Calculated properties

[OFR2] Au2InSn [Pmmn], starting from the Pmmn structure: heat of formation = -0.23 eV per atom
[r2SCAN+rVV10] Bi8Se3 [R-3m]: heat of formation = -0.19 eV per atom
[r2SCAN+rVV10] Ba4In2Se2S5 [P4/mbm]: heat of formation = -1.86 eV per atom
[r²SCAN] Mn2Ga5 [P4/mbm]: heat of formation = -0.15 eV per atom
[PET-MAD-S 1.6 (machine-learned potential)] Ba2Y2Ag2S4TeSe [Amm2]: heat of formation = -1.80 eV per atom
[LDA] nickel ditelluride [P6_3/mmc] (remark: doubtful: it includes the strain energy of another functional's geometry): heat of formation = -0.07 eV per atom; vs experimental value: NiTe2 (P-3m1): formation enthalpy = -21 kcal/mol, or -0.304 eV/atom (298 K)
[r²SCAN] La2FeRh3As4 [P-4m2]: heat of formation = -0.96 eV per atom
[r²SCAN] Sc4IrZn3 [P4/mmm]: heat of formation = -0.61 eV per atom